## GeWO5 (space group I4mm)
PW91 results
volume of the conventional unit cell: 234.7 Å³
number of atoms in the cell: 14

## AcCo2Si2 (space group Pnma)
DFT-r2SCAN results
volume of the conventional unit cell (20 atoms): 352.4 Å³

## La2Ir2Si2I (space group I4/mmm)
r2SCAN+rVV10 results
volume of the conventional unit cell (14 atoms): 335.0 Å³

## rock-salt NTi (space group Fm-3m)
TPSS results
volume of the conventional unit cell: 76.51 Å³
number of atoms in the cell: 8
volume per atom: 9.564 Å³

## PtNi2Ga (space group I-4m2)
MACE-MPA-0 (machine-learned potential) results
volume of the conventional unit cell: 102.4 Å³
number of atoms in the cell: 8
volume per atom: 12.80 Å³

## CuGe2Mg4Pd (space group P-6m2)
SG4 results
volume of the conventional unit cell (Z = 1): 140.3 Å³
volume per atom: 17.54 Å³

## Pr3Pt2 (space group R-3)
DFT-r2SCAN results
volume of the conventional unit cell (hexagonal axes): 1219 Å³
number of formula units Z: 9

## Sc4Mg5Hf (space group P4/mmm)
DFT-r2SCAN results
volume of the conventional unit cell (10 atoms): 227.7 Å³
volume per atom: 22.77 Å³

## FeNbNi4 (space group F-43m)
DFT-r2SCAN results
volume of the conventional unit cell (Z = 4): 286.3 Å³

## V2O3 (space group Pbcn)
r2SCAN+U results
volume of the conventional unit cell: 196.8 Å³
number of formula units Z: 4

## Cl6InNa3 (space group P-31c)
r2SCAN+rVV10 results
volume of the conventional unit cell: 497.0 Å³
number of formula units Z: 2

## tungstenite (S2W) (space group P63/mmc)
rev-vdW-DF2 results
volume of the conventional unit cell: 108.2 Å³
number of formula units Z: 2

## P4Pd4Zr3 (space group I-42m)
DFT-PBEsol results
volume of the conventional unit cell: 371.7 Å³
number of formula units Z: 2

## Mg2NiO3 (space group Immm)
r2SCAN+rVV10 results
volume of the conventional unit cell (Z = 2): 109.3 Å³
volume per atom: 9.110 Å³

## hcp Cu (space group P63/mmc)
DFT-PBE results
volume of the conventional unit cell (2 atoms): 23.75 Å³
volume per atom: 11.88 Å³

## Co2GaTi (space group I4/mmm)
DFT-r2SCAN results
volume of the conventional unit cell (8 atoms): 97.14 Å³
volume per atom: 12.14 Å³

## Ge2HfTi2 (space group P4/mbm)
PET-OMAD-S (machine-learned potential) results
volume of the conventional unit cell: 164.7 Å³
number of formula units Z: 2
volume per atom: 16.47 Å³

## Ge2O7Sc2 (space group Fd-3m)
PBE0 results
volume of the conventional unit cell: 881.8 Å³
number of formula units Z: 8

## Hf7N2O11 (space group P1)
r2SCAN+rVV10 results
volume of the conventional unit cell: 226.8 Å³
number of atoms in the cell: 20

## HfPbPd (space group Pnma)
PET-OMat-S (machine-learned potential) results
volume of the conventional unit cell (12 atoms): 261.2 Å³
volume per atom: 21.77 Å³

## TiSi3O8 (space group R3m)
MACE-MPA-0 (machine-learned potential) results
volume of the conventional unit cell (hexagonal axes): 682.9 Å³
number of formula units Z: 3

## NbCoPb (space group F-43m)
DFT-PBEsol results
volume of the conventional unit cell: 213.1 Å³
number of atoms in the cell: 12
volume per atom: 17.76 Å³

## Lu2RhTl (space group P4/mmm)
r2SCAN+rVV10 results
volume of the conventional unit cell (Z = 1): 86.60 Å³

## ordered Hf0.5Ti0.5Te2 (space group C2/m)
r2SCAN+D3(BJ) results
volume of the conventional unit cell: 346.5 Å³
number of atoms in the cell: 12